r2SCAN+rVV10 run on Al2Ca5Sb6 [Pbam, No. 55] finished: average electron effective mass = 0.38 m_0
r2SCAN+rVV10 run on BeTl2Br4 [P21/m, No. 11] finished: average electron effective mass = 0.48 m_0
r2SCAN+U+rVV10 run on CrK5Cl8 [Cmmm, No. 65] finished: average electron effective mass = 44.00 m_0
DFT (r2SCAN) run on Li3BN2 [I41/amd, No. 141] finished: average electron effective mass = 0.87 m_0
DFT (r2SCAN) run on ZnMnHg2S2Se2 [P1, No. 1] finished: average electron effective mass = 0.12 m_0
r2SCAN+rVV10 run on Rb3Li2PuBr9 [P-3m1] finished: average electron effective mass = 35.00 m_0
r2SCAN+rVV10 run on C16H14N2NiO5 [P-1, No. 2] finished: average electron effective mass = 5.00 m_0
DFT (r2SCAN) run on Sr4CrN4 [Pnma] finished: average electron effective mass = 3.60 m_0
r2SCAN+rVV10 run on C7H10NO5P [P-1, No. 2] finished: average electron effective mass = 3.50 m_0
r2SCAN+U run on CoSO4F [P-1, No. 2] finished: average electron effective mass = 7.70 m_0
r2SCAN+rVV10 run on Ge2As2Se5 [P-3m1, No. 164] finished: average electron effective mass = 0.18 m_0
DFT (r2SCAN) run on ThBeLaN3 [P21/m, No. 11] finished: average electron effective mass = 0.61 m_0
r2SCAN+rVV10 run on C9H14ClNO6 [C2/c, No. 15] finished: average electron effective mass = 5.50 m_0
DFT (r2SCAN) run on AgFr2F4 [Cmce, No. 64] finished: average electron effective mass = 2.90 m_0
DFT (PBEsol) run on WO3 [P4/nmm], +6.75% shear strain between [100] and [001] (remark: doubtful) finished: average electron effective mass = 0.24 m_0; vs measured: unstrained WO3 (P21/c): electron mass 0.9 m_e (298 K, approximate value)
r2SCAN+rVV10 run on HgAg2Cl4 [I-42m, No. 121] finished: average electron effective mass = 0.37 m_0
PBEsol+D3 run on C3H5NTe2 [P-1, No. 2], under 4 GPa (remark: doubtful) finished: average electron effective mass = 1.05 m_0
DFT-LDA run on SnMgPSb [I212121, No. 24] finished: average electron effective mass = 0.06 m_0
r2SCAN+rVV10 run on C10H6Cl3NO2S [P-1, No. 2] finished: average electron effective mass = 9.20 m_0